Formula	Symmetry	Case	Method	Remark	Result
SiSb4	I41/a	-	r²SCAN+rVV10	-	computed band gap 0.00 eV
Sc4Mg	I4/mmm	-	r²SCAN	-	elastic constant (C11) 104 GPa; elastic constant (C12) 12.4 GPa; elastic constant (C13) 44.8 GPa; elastic constant (C33) 64.9 GPa; elastic constant (C44) 56.3 GPa; elastic constant (C66) 20.8 GPa
Th2Rh6B	Fm-3m	-	r²SCAN	-	field gradient Vzz (Th) 0.00 ×10²¹ V/m²; field gradient Vzz (Rh) -5.98 ×10²¹ V/m²; field gradient's asymmetry (Rh) 0.00; field gradient Vzz (B) 0.00 ×10²¹ V/m²
RbRuSe2	C2/c	at 1.5 gigapascals	GGA-PBEsol	-	density of states within about 0.2 eV of the Fermi level 0.648 states/eV per atom
interface between Tl(0001) and Al-terminated LiAlO2(101)	-	-	r²SCAN+rVV10	this method failed a lab check: a work of adhesion's change between two substrates	work of separation 0.61 J/m²; work of adhesion (at most twice the metal's surface energy) 0.61 J/m²; contact angle 72 degrees
La4Cu3O4S4	I-42m	-	r²SCAN	-	elastic constant (C11) 155 GPa; elastic constant (C12) 55.6 GPa; elastic constant (C13) 63.0 GPa; elastic constant (C33) 90.1 GPa; elastic constant (C44) 41.9 GPa; elastic constant (C66) 56.3 GPa
NiPt2Au	P4/mmm	-	r²SCAN	-	field gradient Vzz (Ni) 0.71 ×10²¹ V/m²; field gradient's asymmetry (Ni) 0.00; quadrupole coupling size (Ni) 2.78 MHz; highest NQR line (Ni) 1.39 MHz
Cu2HgGeS4(001)/CaZnF4(001) junction	-	-	r²SCAN+rVV10 with HSE06 band edges	-	valence offset (film less substrate) 5.11 eV; conduction offset (film less substrate) -1.63 eV